Computed values

Formula	Symmetry	Case	Method	Lowest Γ-point phonon frequency excluding acoustic modes (imaginary reported as negative) [1/cm]
zinc-blende InP	F-43m	+2.4% shear strain between [110] and [001]	r²SCAN	293.4